Calculated properties

r2SCAN gives rhombohedral LiBa3SbO6 (R-3c, No. 167) a volume of the conventional unit cell (hexagonal axes) of 1063 Å³ and a number of formula units Z of 6. LDA gives monoclinic Pb5CdSe6 (C2/m, No. 12) a volume of the conventional unit cell of 629.5 Å³ and a number of atoms in the cell of 24. r2SCAN predicts that cubic Ni3CrTe4 (P-43m, No. 215) has a volume of the conventional unit cell of 181.8 Å³ and a number of atoms in the cell of 8. PBE gives trigonal Sn2Si (P3m1, No. 156) a volume of the conventional unit cell of 184.5 Å³, a number of atoms in the cell of 6 and a volume per atom of 30.75 Å³. HSE06 gives orthorhombic MnAlPb (Pnma, No. 62) a volume of the conventional unit cell (Z = 4) of 263.3 Å³ and a volume per atom of 21.94 Å³. PBE predicts that cubic perovskite LaTiO3 has a volume of the conventional unit cell of 61.83 Å³ and a number of atoms in the cell of 5. r2SCAN predicts that orthorhombic Pt2IrO6 (Pmn2_1, No. 31) has a volume of the conventional unit cell (Z = 4) of 384.8 Å³. r2SCAN predicts that monoclinic PbCdSn2Se4 (C2/m, No. 12) has a volume of the conventional unit cell of 431.5 Å³ and a number of formula units Z of 2. r2SCAN gives trigonal Cd3HgZn2Te6 (P3m1, No. 156) a volume of the conventional unit cell (Z = 1) of 396.2 Å³. LDA predicts that rhombohedral Zn5SSe4 (R3m, No. 160) has a volume of the conventional unit cell (hexagonal axes, 30 atoms) of 635.4 Å³ and a volume per atom of 21.18 Å³. PET-OMat-S+D3(BJ) (machine-learned potential) predicts that orthorhombic Os4Si3Ge3 (C222, No. 21) has a volume of the conventional unit cell of 587.3 Å³, a number of atoms in the cell of 40 and a volume per atom of 14.68 Å³. r2SCAN gives chalcopyrite CuGaSe2 (I-42d, No. 122) a volume of the conventional unit cell (16 atoms) of 349.5 Å³. PET-OMat-S (machine-learned potential) predicts that tetragonal Zr5Te4 (I4/m, No. 87) has a volume of the conventional unit cell (Z = 2) of 457.2 Å³ and a volume per atom of 25.40 Å³. r²SCAN+rVV10 gives Zn3AlSb3 (Pmn21) a volume of the conventional unit cell (Z = 2) of 357.1 Å³ and a volume per atom of 25.51 Å³. r²SCANh predicts that Mg24Zn4CrV3O32 (I4/mmm) has a volume of the conventional unit cell (Z = 2) of 1204 Å³. PBEsol gives orthorhombic Mg6Pd8ZnCd (Cmmm, No. 65) a volume of the conventional unit cell of 492.4 Å³ and a number of formula units Z of 2. PBEsol gives monoclinic CaZnP (C2/m, No. 12) a volume of the conventional unit cell (12 atoms) of 246.6 Å³ and a volume per atom of 20.55 Å³. HSE06 predicts that monoclinic Ru7Ga3 (C2/m, No. 12) has a volume of the conventional unit cell of 271.2 Å³ and a number of formula units Z of 2. revTPSS predicts that orthorhombic NbRhSi (Pnma, No. 62) has a volume of the conventional unit cell of 173.8 Å³, a number of atoms in the cell of 12 and a volume per atom of 14.48 Å³. r²SCAN+rVV10 gives trigonal FeInTeO6 (P321, No. 150) a volume of the conventional unit cell (Z = 3) of 310.2 Å³. r2SCAN gives tetragonal ErS2 (P4/nmm, No. 129) a volume of the conventional unit cell (Z = 2) of 115.0 Å³. PBEsol predicts that monoclinic MgZnHgO3 (P2/m, No. 10) has a volume of the conventional unit cell (12 atoms) of 142.3 Å³ and a volume per atom of 11.86 Å³. PBEsol predicts that rhombohedral Ba2MgN6C6O6 (R-3, No. 148) has a volume of the conventional unit cell (hexagonal axes, 63 atoms) of 707.2 Å³ and a volume per atom of 11.22 Å³. r²SCAN+rVV10 gives Na3MnCr2Te6 (C2/m) a volume of the conventional unit cell of 627.1 Å³, a number of formula units Z of 2 and a volume per atom of 26.13 Å³. SCAN predicts that TaAg (Cmmm) has a volume of the conventional unit cell (4 atoms) of 68.54 Å³. PBEsol gives triclinic V4O2H7F (P1, No. 1) a volume of the conventional unit cell (14 atoms) of 131.8 Å³. r2SCAN predicts that hexagonal Li2Ba2PBi (P-6m2, No. 187) has a volume of the conventional unit cell (Z = 1) of 176.8 Å³. r2SCAN predicts that BaEuTi2O5 (I4mm) has a volume of the conventional unit cell of 487.7 Å³ and a number of formula units Z of 4. r2SCAN predicts that tetragonal Si3C2Ge (I-4m2, No. 119) has a volume of the conventional unit cell of 158.4 Å³ and a number of atoms in the cell of 12. PET-OMat-S (machine-learned potential) predicts that monoclinic HfNbSiGe (P2_1/m, No. 11) has a volume of the conventional unit cell (Z = 2) of 136.3 Å³. r2SCAN predicts that rhombohedral Hf4C3N (R-3m, No. 166) has a volume of the conventional unit cell (hexagonal axes) of 295.2 Å³ and a number of atoms in the cell of 24. MACE-MPA-0+D3(BJ) (machine-learned potential) predicts that trigonal Cd2HgZn3Se6 (P3m1, No. 156) has a volume of the conventional unit cell (12 atoms) of 310.2 Å³.